{"formula": "L10 PtCo", "xc": "r2SCAN meta-GGA", "DOS at the Fermi level (SOC included) [per eV per atom]": 0.72, "atomisation energy per atom including spin-orbit effects [eV per atom]": 5.01}
{"formula": "C15 Be2Ti", "xc": "GGA-PBEsol", "spin-resolved e-ph coupling parameter λ (minority spin)": 0.38, "spin-resolved λ_tr for the minority channel": 0.40}